{"compound": "Zr7Ga4C5", "space_group": "P-3m1", "method": "r2SCAN", "heat of formation [eV/atom]": -0.8}
{"compound": "Zn2Cu5Ce2", "space_group": "R-3m, rhombohedral", "method": "r2SCAN", "heat of formation [eV/atom]": -0.2}
{"compound": "AlAgPd2", "space_group": "P4/mmm, tetragonal", "method": "PBEsol", "heat of formation [eV/atom]": -0.6}
{"compound": "Al2Zr5C3", "space_group": "R-3m, rhombohedral", "method": "r2SCAN", "heat of formation [eV/atom]": -0.9}